Simulation summary

* SrBiCdFeO6 (Pc): r²SCAN+U conventional cell volume (20 atoms) 254.4 Å³
* C2H2N2Se (Cmcm): r²SCAN+D4 conventional cell volume (Z = 4) 370.7 Å³, volume per atom 13.24 Å³
* AgAu5AlSn (R3m, #160): RPBE unit cell volume (hexagonal axes, 24 atoms) 464.8 Å³
* C2HgN2Se2 (P2_1/c, #14): rVV10 volume of the conventional unit cell 301.4 Å³, number of atoms in the cell 14